| crystal | symmetry | system | theory | remark | result | expt. |
|---|---|---|---|---|---|---|
| tetragonal CuMg<sub>2</sub>AlSe<sub>4</sub> | I-42m | Mg vacancy (V<sub>Mg</sub>), under the most favorable growth conditions for the defect | r2SCAN with HSE06 band edges | - | formation energy (charge +2, Fermi level at VBM) 2.13 eV; formation energy (charge -2, Fermi level at VBM) 3.68 eV | - |
| monoclinic RbVS<sub>2</sub> | C2/c | - | r2SCAN+rVV10 | - | shortest V–S bond length 2.24 Å; shortest Rb–S bond length 3.44 Å | - |
| Mg3Rh2Ga4 | C2/m | - | DFT (r2SCAN) | - | real part of the relative permittivity at 633 nm -3.2; dielectric loss factor ε″ at 633 nm wavelength 13 | - |
| hexagonal ZrTi<sub>5</sub> | P-62m | - | DFT (r2SCAN) | - | spectral reflectance R(λ) at 450 nm 59 %; spectral reflectance R(λ) at 550 nm 60 %; spectral reflectance R(λ) at 633 nm 61 %; spectral reflectance R(λ) at 650 nm 61 % | - |
| tetragonal WNi<sub>3</sub>Mg<sub>2</sub> | P4/mmm | - | DFT (LDA) | - | DOS within ~0.2 eV of E<sub>F</sub> 0.549 states/eV per atom; polycrystalline shear modulus in the Voigt-Reuss-Hill approximation 74.80 GPa; Young's modulus (Voigt–Reuss–Hill average) 192.1 GPa; single-crystal elastic constant C11 278.4 GPa; single-crystal elastic constant C12 70.15 GPa; single-crystal elastic constant C13 115.1 GPa | - |
| orthorhombic ZnSiAsP | I2<sub>1</sub>2<sub>1</sub>2<sub>1</sub> | - | DFT (r2SCAN) | - | pressure coefficient of the highest-frequency mode 7.6 cm-1/GPa; mode Grüneisen parameter γ of the highest optical phonon 1.38; lowest mode Grüneisen constant from 50 cm-1 upwards -0.8; volumetric elastic modulus 85 GPa | - |
| rhombohedral Zn | R-3m | - | DFT-PBEsol | - | D<sub>calc</sub> 7.570 g/cm^3; average nearest-neighbor distance 2.601 Å; cell length a 2.601 Å; length of lattice vector c 7.343 Å; average nearest-neighbor distance at the 12-coordinate Zn site 2.736 Å | Zn (hcp, P63/mmc): density 7.14 g/cm³ (293 K) |
| InS | P-6m2 | - | HSE06+SOC | - | ratio of electrical conductivity to relaxation time at 900 K without doping 0.00015 ×10¹⁸ per Ω m s | - |
| trirutile CoSb<sub>2</sub>O<sub>6</sub> | - | - | DFT (r2SCAN) | - | cell length a 4.665 Å; length of lattice vector c 9.340 Å | a = 4.65, c = 9.276 Å (trirutile) |
| cubic YGaF<sub>6</sub> | Fm-3m | (1 0 0) facet, F termination above YGaF<sub>4</sub> | DFT (r2SCAN) | - | outward displacement of the outermost F atoms relative to the slab centre -0.03 Å | - |
| tetragonal Rb<sub>2</sub>CuCl<sub>5</sub> | I4mm | - | hybrid DFT (HSE06) | - | calculated min. direct gap 1.32 eV; calculated E<sub>g</sub>^SOC 1.11 eV | - |
| Mg3RhZn8 | R3m | - | DFT (r2SCAN) | - | absorptive part of the interband relative permittivity at 3 eV 17; absorptive part of the interband relative permittivity at 5 eV 4.9 | - |
| Nb4O5 | P42/nmc | - | DFT (r2SCAN) | - | shear modulus 127 GPa; elastic modulus (E) 325 GPa; lateral contraction ratio ν 0.28; D<sub>calc</sub> 7.02 g/cm^3; bulk modulus of elasticity 247 GPa; universal anisotropy index (5G_V/G<sub>R</sub> + K<sub>V</sub>/K<sub>R</sub> − 6) 0.03 | - |
| orthorhombic ZrAgZnSn | Pmmm | - | DFT (r2SCAN) | - | N(E<sub>F</sub>) with SOC 0.33 per eV per atom | - |
| tetragonal TaWPd<sub>2</sub> | P4mm | - | vdW-DF3-opt1 | - | volume per atom 16 A^3/atom | - |
| tetragonal Ag<sub>2</sub>MnAsS<sub>4</sub> | I-4 | - | DFT (r2SCAN) | - | electric field gradient V<sub>zz</sub> at Mn -0.34 ×10²¹ V/m²; (V<sub>xx</sub> − V<sub>yy</sub>)/V<sub>zz</sub> at the Mn site 0.00; abs(C<sub>Q</sub>) for Mn 2.73 MHz; maximum manganese nuclear quadrupole resonance (NQR) frequency 0.820 MHz; electric field gradient V<sub>zz</sub> at As -0.38 ×10²¹ V/m²; (V<sub>xx</sub> − V<sub>yy</sub>)/V<sub>zz</sub> at the As site 0.00 | - |
| monoclinic TlSr(CO<sub>3</sub>)<sub>2</sub> | C2/c | - | DFT (r2SCAN) | - | mean Bader effective charge Q<sub>B</sub> of Tl 1.24 e; mean Bader effective charge Q<sub>B</sub> of Sr 1.71 e; mean Bader effective charge Q<sub>B</sub> of C 2.33 e; mean Bader effective charge Q<sub>B</sub> of O -1.27 e | - |
| amorphous Sn56In20Si15Ga9 oxide | - | - | r2SCAN+rVV10 | a learned potential made the glass | average Ga Born effective charge Z* 3.06 e; average In Born effective charge Z* 3.37 e; average O Born effective charge Z* -2.02 e; average Si Born effective charge Z* 3.39 e; average Sn Born effective charge Z* 4.05 e | - |
| tetragonal Li<sub>6</sub>WN<sub>4</sub> | P4<sub>2</sub>/nmc | - | DFT (r2SCAN) | - | highest polar LO phonon frequency 897 cm⁻¹ | - |
| Sc5RhZn4 | P4/mmm | - | DFT (r2SCAN) | - | absorptive part of the interband relative permittivity at 3 eV 10; absorptive part of the interband relative permittivity at 5 eV 9.2 | - |
| tetragonal FeIr<sub>8</sub> | I4/mmm | (001)-plane biaxial strain: +2% | DFT (r2SCAN) | - | calculated band gap E<sub>g</sub> 0.0 eV | - |
| tetragonal V<sub>4</sub>Rh<sub>4</sub>Pd<sub>5</sub> | I4/m | - | r2SCAN+SOC | - | m<sub>orb</sub>(V) for M ∥ c -0.003 Bohr magnetons; V orbital moment for magnetization along the a axis -0.003 Bohr magnetons | - |
| monoclinic LiGaSi<sub>2</sub>O<sub>6</sub> | C2/c | interstitial H atom (H<sub>i</sub>), under the most favorable growth conditions for the defect | r2SCAN with HSE06 band edges | The perfect crystal gains by a distortion that a defect or a carrier set off in another calculation, so it is probably unstable at 0 K, and these numbers are for the undistorted form | formation energy (charge +1, Fermi level at VBM) -2.37 eV; formation energy (charge -1, Fermi level at VBM) 7.30 eV | - |
| t-HfO<sub>2</sub> | - | (001)-plane biaxial strain: -3.6% | DFT (r2SCAN) | - | lowest optical phonon frequency at Γ (imaginary shown as negative) 122.9 cm⁻¹; c-axis κ<sub>lat</sub> at 300 K 5.793 W/mK | unstrained HfO2 (phase not stated): thermal conductivity 1.67 W/(m K) (311 K) |